PtSiV [F-43m, #216] | DFT (PBEsol) | conventional cell volume (Z = 4): 192.1 Å³
CdZn3SeS2Te [Cm] | PET-OMAD-S (machine-learned potential) | unit-cell volume: 374.5 Å³ | number of formula units Z: 2
S3SeSnV [P21/m, #11] | PBE+D3(BJ) | volume of the unit cell: 244.7 Å³ | number of atoms in the cell: 12 | volume per atom: 20.39 Å³
scandium tribromide (ScBr3) [R-3, #148] | r²SCAN+rVV10 | cell volume (hexagonal axes, 24 atoms): 718.1 Å³
magnesium cyanamide (MgCN2) [I-42d, #122] | r²SCAN+rVV10 | volume of the unit cell (16 atoms): 121.3 Å³
Cd2Zn2S3Se [P3m1] | DFT (PBEsol) | volume of the unit cell: 181.5 Å³ | number of atoms in the cell: 8 | volume per atom: 22.69 Å³
FeInRh2 [Fm-3m, #225] | DFT (r2SCAN) | unit cell volume (Z = 4): 239.0 Å³ | volume per atom: 14.94 Å³
Pt3In [I4/mmm] | MACE-MPA-0 (machine-learned potential) | unit cell volume (16 atoms): 266.2 Å³ | volume per atom: 16.64 Å³
NbTa2Si6 [C222] | MACE-MPA-0 (machine-learned potential) | cell volume V (Z = 2): 261.4 Å³
Ge3La3Pd2 [Cmcm, #63] | DFT (r2SCAN) | unit cell volume: 771.8 Å³ | number of formula units Z: 4
CGe4Sn3 [P3m1, #156] | r²SCAN+rVV10 | unit cell volume: 189.7 Å³ | number of formula units Z: 1
Co3GeSi2Ti3 [P-62m, #189] | SevenNet-l3i5 (machine-learned potential) | volume of the unit cell (Z = 1): 118.7 Å³